First-principles data

Be2MgTe3 (space group Cc), Be monovacancy, 4a position with (x, y, z) = (0.5, 0.24, 0.99)
functional: HSE
remark: further charges may be stable
(−/2−) charge transition level above the VBM: 0.94 eV
(−/2−) charge transition level below the CBM: 1.82 eV

stannite HgCu2SiTe4 (space group I-42m), Cu monovacancy
functional: HSE
(0/−) charge transition level above the VBM: 0.02 eV
(0/−) charge transition level below the CBM: 0.82 eV

wolframite-type scandium tantalate, N substituting for O, on the 4g position, fractional coordinates 0.28, 0.39, 0.06
functional: r2SCAN with HSE06 band edges
(0/−) charge transition level above the VBM: 2.15 eV
(0/−) charge transition level below the CBM: 3.65 eV

orthorhombic tantalum(V) nitride, C substituting for Ta, frac. coords [0, 0.13, 0.56], Wyckoff symbol 8f
functional: DD-RSH-CAM
(3+/−) charge transition level above the VBM: 1.12 eV
(3+/−) charge transition level below the CBM: 1.23 eV

SnAu2BaS4 (space group C2221), Al substituting for Sn
functional: HSE
(0/−) charge transition level above the VBM: 0.05 eV
(0/−) charge transition level below the CBM: 1.43 eV

In6WO12 (space group R-3), interstitial In
functional: DD-RSH-CAM
remark: further charges may be stable
(3+/2+) charge transition level above the VBM: 3.87 eV
(3+/2+) charge transition level below the CBM: 0.82 eV
(2+/+) charge transition level above the VBM: 3.95 eV
(2+/+) charge transition level below the CBM: 0.74 eV

beta-gallium oxide, N–Be complex (N_O–Be_Ga)
functional: r²SCAN
remark: Be_Ga–N_O(+2) has rearranged away from the named sites; the host may rearrange around Be_Ga–N_O(+2); the host may rearrange around Be_Ga–N_O(+3)
(3+/2+) charge transition level above the VBM: 0.30 eV

zinc-blende CdSe (space group F-43m), Cd vacancy
functional: HSE
remark: further charges may be stable
(2+/−) charge transition level above the VBM: 0.68 eV
(2+/−) charge transition level below the CBM: 0.85 eV
(−/2−) charge transition level above the VBM: 0.69 eV
(−/2−) charge transition level below the CBM: 0.83 eV

ZnHgS2 (space group Cm), S monovacancy, 2a position with (x, y, z) = (0.44, 0, 0.78)
functional: r2SCAN with HSE06 band edges
(2+/0) charge transition level above the VBM: 0.78 eV
(2+/0) charge transition level below the CBM: 0.74 eV

chalcopyrite BeSiN2 (space group I-42d), interstitial N
functional: r2SCAN with HSE06 band edges
remark: further charges may be stable
(3+/2+) charge transition level above the VBM: 0.11 eV
(3+/2+) charge transition level below the CBM: 4.76 eV
(2+/+) charge transition level above the VBM: 0.96 eV
(2+/+) charge transition level below the CBM: 3.91 eV
(+/0) charge transition level above the VBM: 2.52 eV
(+/0) charge transition level below the CBM: 2.35 eV

burpalite (ZrCaNa2Si2O7F2), La substituting for Ca
functional: r2SCAN with HSE06 band edges
remark: further charges may be stable
(+/0) charge transition level above the VBM: 5.21 eV
(+/0) charge transition level below the CBM: 1.53 eV

NbCu2AgSe4 (space group P-42m), Cu monovacancy
functional: r2SCAN+rVV10 with HSE06 band edges
(0/−) charge transition level above the VBM: 0.17 eV
(0/−) charge transition level below the CBM: 1.85 eV

Cd2HgSeS2 (space group Cmc21), Li substituting for Cd
functional: r2SCAN+rVV10 with HSE06 band edges
remark: further charges may be stable
(+/−) charge transition level above the VBM: 0.05 eV
(+/−) charge transition level below the CBM: 1.34 eV

La2S3 (lanthanum sulfide) (space group Pnma), Zr substituting for La, 4c position, (x, y, z) = (0.26, 0.25, 0.96)
functional: HSE
(+/0) charge transition level above the VBM: 1.71 eV
(+/0) charge transition level below the CBM: 0.02 eV

HfAgKTe2Se (space group P21/m), F substituting for Te, on the 2e position, fractional coordinates 0.78, 0.25, 0.06
functional: HSE
(+/0) charge transition level above the VBM: 0.59 eV
(+/0) charge transition level below the CBM: 0.03 eV

4H-silicon carbide (space group P63mc), N–Si complex (N_i–Si_C)
functional: r²SCAN
remark: Si_C–N_i(+3) can rearrange into a lower defect; Si_C–N_i can rearrange into a lower defect
(3+/+) charge transition level above the VBM: 0.55 eV

Al2Mg2S5 (space group P-3m1), Si substituting for Al
functional: r2SCAN+rVV10 with HSE06 band edges
(+/−) charge transition level above the VBM: 1.81 eV
(+/−) charge transition level below the CBM: 1.12 eV

CuTb3SiSe7 (space group P63), H interstitial
functional: r2SCAN with HSE06 band edges
remark: further charges may be stable; 4f levels left out
(+/−) charge transition level above the VBM: 1.00 eV
(+/−) charge transition level below the CBM: 1.35 eV

rock salt magnesium oxide, Sc–B complex (Sc_Mg–B_Mg)
functional: HSE
(2+/+) charge transition level above the VBM: 5.35 eV
(2+/+) charge transition level below the CBM: 1.19 eV
(+/0) charge transition level above the VBM: 5.77 eV
(+/0) charge transition level below the CBM: 0.77 eV
(0/−) charge transition level above the VBM: 5.86 eV
(0/−) charge transition level below the CBM: 0.68 eV

BiY3O3 (space group C2/m), O monovacancy, Wyckoff site 4i, x = 0.34, y = 0, z = 0.99
functional: DD-RSH-CAM
remark: further charges may be stable
(0/2−) charge transition level above the VBM: 0.48 eV
(0/2−) charge transition level below the CBM: 0.30 eV

monoclinic hafnium oxide, F–C complex (F_O–C_O)
functional: PBE0
remark: at or just beyond a band edge in HSE06
(−/2−) charge transition level above the VBM: 6.21 eV
(−/2−) charge transition level below the CBM: 0.24 eV

Cd7MgTe8 (space group F-43m), In substituting for Cd, 4b position, fractional coordinates 0.5, 0.5, 0.5
functional: DD-RSH-CAM
remark: further charges may be stable
(+/−) charge transition level above the VBM: 2.16 eV
(+/−) charge transition level below the CBM: 0.03 eV

GeS2 (germanium disulfide) (space group I-42d), S on the Ge site
functional: r2SCAN with HSE06 band edges
(−/2−) charge transition level above the VBM: 2.46 eV
(−/2−) charge transition level below the CBM: 1.25 eV

Bi2Ti2O7 (bismuth pyrotitanate) (space group C2/m), Al substituting for Ti
functional: r2SCAN with HSE06 band edges
remark: further charges may be stable
(+/−) charge transition level above the VBM: 0.64 eV
(+/−) charge transition level below the CBM: 3.21 eV

chalcopyrite silver gallium selenide, Tm substituting for Ag
functional: HSE
remark: further charges may be stable; 4f levels left out
(2+/+) charge transition level above the VBM: 1.38 eV
(2+/+) charge transition level below the CBM: 0.06 eV
(+/0) charge transition level above the VBM: 1.42 eV
(+/0) charge transition level below the CBM: 0.01 eV

ZnBa3ON2 (space group P4/mmm), C substituting for N
functional: DD-RSH-CAM
(+/0) charge transition level above the VBM: 0.87 eV
(+/0) charge transition level below the CBM: 0.90 eV
(0/−) charge transition level above the VBM: 1.23 eV
(0/−) charge transition level below the CBM: 0.54 eV

α-GaPO4 (space group P3121), Cl on O's site, site 6c at 0.13 0.73 0.8
functional: HSE
(+/−) charge transition level above the VBM: 4.94 eV
(+/−) charge transition level below the CBM: 1.75 eV

SI2O6 (iodosyl sulfate) (space group C2/c), Cu interstitial
functional: r2SCAN+rVV10 with HSE06 band edges
remark: further charges may be stable
(2+/+) charge transition level above the VBM: 1.57 eV
(2+/+) charge transition level below the CBM: 1.51 eV

BeZnTe2 (space group Pmn21), Zn on the Te site, 2a position with (x, y, z) = (0, 0.86, 0.23)
functional: HSE
(2+/+) charge transition level above the VBM: 0.49 eV
(2+/+) charge transition level below the CBM: 2.14 eV
(+/0) charge transition level above the VBM: 1.03 eV
(+/0) charge transition level below the CBM: 1.60 eV
(0/−) charge transition level above the VBM: 1.45 eV
(0/−) charge transition level below the CBM: 1.18 eV

ZnMgS2 (space group Pmc21), S monovacancy, 2a position with (x, y, z) = (0, 0.17, 0.39)
functional: HSE
(2+/0) charge transition level above the VBM: 2.20 eV
(2+/0) charge transition level below the CBM: 1.68 eV
(0/−) charge transition level above the VBM: 3.50 eV
(0/−) charge transition level below the CBM: 0.38 eV
(−/2−) charge transition level above the VBM: 3.82 eV
(−/2−) charge transition level below the CBM: 0.07 eV

β-yttrium disilicate, Mg substituting for Y
functional: DD-RSH-CAM
remark: further charges may be stable
(0/−) charge transition level above the VBM: 2.49 eV
(0/−) charge transition level below the CBM: 6.15 eV

CuMg2GaSe4 (space group I-42m), interstitial H
functional: HSE
(+/−) charge transition level above the VBM: 1.40 eV
(+/−) charge transition level below the CBM: 0.81 eV